Simulation summary

Pca21 HfO2(100) on Fm-3m ScN(100) by r2SCAN+rVV10 with HSE06 band edges -> valence offset (film less substrate) -2.68 eV, conduction offset (film less substrate) 2.44 eV
rock-salt LiF(100) grown on rhombohedral MgCN$_{2}$(11$\bar{2}$0) by r2SCAN+rVV10 with HSE06 band edges -> valence offset (film less substrate) -4.12 eV, conduction offset (film less substrate) 2.70 eV
rhombohedral RbSmSe$_{2}$(10$\bar{1}$4) grown on rhombohedral Al$_{2}$O$_{3}$(0001) by r2SCAN+rVV10 with HSE06 band edges (remark: 4f levels left out) -> valence offset (film less substrate) 2.67 eV, conduction offset (film less substrate) -3.02 eV
P-3m1 HfSe2(0001) on F-43m DyNiSb(100) by r2SCAN+rVV10 with HSE06 band edges (remark: 4f levels left out) -> valence offset (film less substrate) -0.54 eV, conduction offset (film less substrate) 0.03 eV
GaSe(0001) (P6$_{3}$/mmc) grown on cubic AlP(110), coincidence cell 3 by r2SCAN+rVV10 with HSE06 band edges -> valence offset (film less substrate) 0.734 eV, conduction offset (film less substrate) 0.263 eV
monoclinic Al$_{2}$O$_{3}$(100) grown on perovskite NdScO$_{3}$(101) by r2SCAN+rVV10 with HSE06 band edges (remark: 4f levels left out) -> valence offset (film less substrate) -0.72 eV, conduction offset (film less substrate) -0.20 eV
R-3m RbTmS2(0001) on F-43m GaAs(111)B by r2SCAN+rVV10 with HSE06 band edges (remark: 4f levels left out) -> valence offset (film less substrate) -2.05 eV, conduction offset (film less substrate) -0.178 eV
tetragonal Si$_{3}$Ge(110) [diamond structure (100)] grown on orthorhombic Y$_{3}$TaO$_{7}$(010) by r2SCAN+rVV10 with HSE06 band edges -> valence offset (film less substrate) 3.02 eV, conduction offset (film less substrate) -1.22 eV